At the r2SCAN+U level, the barium manganese fluoride Ba2MnF7 (P-1) shows a formation energy per atom of -3.67 eV atom⁻¹.
At the r2SCAN+rVV10 level, a film of orthorhombic Ru4Si3(001) on orthorhombic CuSe2(001) shows a work of separation W_sep of 2.14 J m⁻², a smallest cross-interface atomic separation of 2.30 angstrom and a contact potential difference of -0.599 eV.
At the r²SCAN level, intermetallic ThTl (Pbcm) shows an imaginary part of the interband dielectric function at 0.5 eV of 67, an imaginary part of the interband dielectric function at 0.75 eV of 51, an imaginary part of the interband dielectric function at 1 eV of 44, an imaginary part of the interband dielectric function at 1.25 eV of 37, an imaginary part of the interband dielectric function at 1.5 eV of 36 and an imaginary part of the interband dielectric function at 2 eV of 25.
At the HSE06 with spin–orbit coupling level, electrons in K2PbCr2O8 (R-3m) shows a S at carrier concentration 1e+18 cm⁻³ and T = 300 K of -608 uV/K, a S at carrier concentration 1e+19 cm⁻³ and T = 300 K of -410 uV/K, a S at carrier concentration 1e+20 cm⁻³ and T = 300 K of -212 uV/K and a S at carrier concentration 1e+21 cm⁻³ and T = 300 K of -44 uV/K.
At the rVV10 level, NiPtO4 (P-3m1) (2 + 2 superlattice) shows a V/N of 11.1 Å³/atom.
According to r²SCAN, soluble anhydrite (CaSO4) (P6222) has a u_rms,∥c(Ca, 298 K) of 0.087 angstrom, a square root of the mean-square displacement (MSD) of Ca along an axis normal to c at 298 K of 0.095 angstrom, a u_rms,∥c(S, 298 K) of 0.073 angstrom, a square root of the mean-square displacement (MSD) of S along an axis normal to c at 298 K of 0.094 angstrom, a u_rms,∥c(O, 298 K) of 0.102 angstrom and a square root of the mean-square displacement (MSD) of O along an axis normal to c at 298 K of 0.121 angstrom.
At the r²SCAN level, intermetallic Ti5TaFe4 (P4/mmm) shows a bulk modulus of 192 GPa.
According to r²SCAN, intermetallic Sc5Ag3 (P4/mmm) has a NN Sc–Ag separation of 2.93 angstrom.
At the r2SCAN+rVV10 with HSE06 band edges level, orthorhombic PtGe2(101) deposited on hexagonal BN(0001) (remark: this method failed a lab check: a barrier's change between two metals on one substrate) shows a Schottky barrier to the conduction band of 3.04 eV and a Schottky barrier to the valence band of 2.48 eV.
According to SevenNet-l3i5 (machine-learned potential), the magnesium cadmium zinc sulfide MgCdZn2S4 (R3m) has a bulk modulus of 61 GPa.
At the HSE level, the francium yttrium selenide FrYSe4 (P4/nbm) shows a calculated smallest direct gap of 1.73 eV, a bandgap calculated with spin–orbit coupling (SOC) of 1.25 eV and a calculated minimum direct band gap with spin-orbit coupling of 1.72 eV.
According to r2SCAN+rVV10, C12H19Ga (P-1) has a conduction-band effective mass of 7.40 m_0.
At the HSE level, a H_O center in a-O66.67Sn33.33 (site average at EF = Ev, μ values from the H2 and O2 molecules) (remark: this method failed its lab check; a learned potential made the glass) shows a ΔEf (charge state +1) of 0.00 eV.
At the r²SCAN level, SnSi4Ge2C (Cm) (-3% equibiaxial strain in (001)) shows a V/N of 18.5 Å³/atom.
According to r2SCAN+U, CrCaP2O7 (P-1) has an AFM–PM transition temperature TN of 4.1 K, a mean-field transition temperature TMF of 85 K, a paramagnetic Curie–Weiss temperature of -80 K, a magnon bandwidth of 4.1 meV, a spin-wave velocity vsw (maximum) of 1.5 km s⁻¹ and a minimum spin-wave velocity of 0.67 km s⁻¹.
According to r2SCAN+rVV10 with HSE06 band edges, a Li_Mg center in Mg2TeSe (I-42d) has a (0/1−) level relative to the valence band maximum of 1.05 eV and a (0/1−) level's depth below the conduction band minimum of 2.22 eV.